Task: estimate the r2SCAN+rVV10 result for PdPtTe4 (space group P2/m).
Answer: main component Vzz of the EFG tensor at Pd 2.06 ×10²¹ V/m², size of the Pd NMR quadrupolar coupling CQ 32.8 MHz and highest nuclear quadrupole resonance frequency of palladium 9.78 MHz

Q: What does HSE06 give for Mg2TeI2 (space group R-3m)?
A: The computed minimum direct band gap is 3.14 eV, the computed band gap including spin-orbit coupling is 2.02 eV and the computed direct gap Eg,dir with spin-orbit coupling included is 3.02 eV.

Task: estimate the r2SCAN result for Fe2CoSi (space group Pmmm, No. 47).
Answer: computed band-gap energy 0.0 eV

Q: What does r2SCAN+U give for NiCrO4 (space group Cmcm, No. 63) (300 K)?
A: The median mean free path of heat-carrying phonons is 40 nm, the κ-weighted median phonon speed is 3.3 km/s and the median phonon scattering time for heat-carrying modes is 12 ps.

Task: estimate the r2SCAN result for CsBS3O11 (space group P21/c, No. 14).
Answer: main component Vzz of the EFG tensor at Cs -1.71 ×10²¹ V/m², electric field gradient asymmetry η at the cesium nucleus 0.42, size of the Cs NMR quadrupolar coupling CQ 0.142 MHz, highest nuclear quadrupole resonance frequency of cesium 0.030 MHz, main component Vzz of the EFG tensor at B 0.54 ×10²¹ V/m² and electric field gradient asymmetry η at the boron nucleus 0.67

Q: What does LDA give for Ge2Sn3 (space group R3m, No. 160)?
A: The lowest ω_opt(Γ) (< 0 if imaginary) is 31.68 cm⁻¹.

Q: What does r2SCAN give for Ba4Sb6O19 (space group I41/amd, No. 141)?
A: The volumetric mass density is 5.95 g cm⁻³, the energy relative to the most stable decomposition products is 94 meV atom⁻¹ and the cohesive energy per atom is 4.72 eV/atom.

Task: estimate the LAK result for face-centered cubic Ru.
Answer: average DOS within approximately ±0.4 eV of the Fermi level 1.129 states/eV per atom